tetragonal Ca2Pd5Ga2Al in P4/mbm, No. 127; r²SCAN; states at the Fermi level per eV per atom of its element (Ca 3d): 0.20; states at the Fermi level per eV per atom of its element (Pd 4d): 0.17; states at the Fermi level per eV per atom of its element (Ga 4s): 0.091; states at the Fermi level per eV per atom of its element (Ga 4p): 0.42; states at the Fermi level per eV per atom of its element (Al 3p): 0.29
rhombohedral Pt3GaO8 in R-3m, No. 166; r2SCAN+rVV10; states at the Fermi level per eV per atom of its element (Pt 5d): 0.79; states at the Fermi level per eV per atom of its element (Ga 4s): 0.032; states at the Fermi level per eV per atom of its element (Ga 4p): 0.063; states at the Fermi level per eV per atom of its element (O 2p): 0.42
rhombohedral Y2PdTe in R-3m, No. 166; r2SCAN+rVV10; states at the Fermi level per eV per atom of its element (Y 4d): 0.90; states at the Fermi level per eV per atom of its element (Pd 4d): 0.051; states at the Fermi level per eV per atom of its element (Te 5s): 0.010; states at the Fermi level per eV per atom of its element (Te 5p): 0.098
Y5NS4 in I4/mmm; r²SCAN; states at the Fermi level per eV per atom of its element (Y 4d): 0.55; states at the Fermi level per eV per atom of its element (N 2p): 0.059; states at the Fermi level per eV per atom of its element (S 3p): 0.070
orthorhombic Sc3FeGa5 in Amm2, No. 38; r²SCAN; states at the Fermi level per eV per atom of its element (Sc 3d): 0.56; states at the Fermi level per eV per atom of its element (Fe 3d): 1.09; states at the Fermi level per eV per atom of its element (Ga 4s): 0.016; states at the Fermi level per eV per atom of its element (Ga 4p): 0.15
orthorhombic Sc3Fe in Cmcm, No. 63; r²SCAN; states at the Fermi level per eV per atom of its element (Sc 3d): 0.72; states at the Fermi level per eV per atom of its element (Fe 3d): 0.27
hexagonal Ta3B2As in P6_3/mmc, No. 194; r²SCAN; states at the Fermi level per eV per atom of its element (Ta 5d): 0.26; states at the Fermi level per eV per atom of its element (B 2p): 0.088; states at the Fermi level per eV per atom of its element (As 4s): 0.011; states at the Fermi level per eV per atom of its element (As 4p): 0.11
tetragonal Sr2Eu2Bi2O in I4/mmm, No. 139; r2SCAN+rVV10; states at the Fermi level per eV per atom of its element (Sr 4d): 0.024; states at the Fermi level per eV per atom of its element (Eu 5d): 0.043; states at the Fermi level per eV per atom of its element (Eu 4f): 0.14; states at the Fermi level per eV per atom of its element (Bi 6s): 0.001; states at the Fermi level per eV per atom of its element (Bi 6p): 0.007; states at the Fermi level per eV per atom of its element (O 2p): 0.013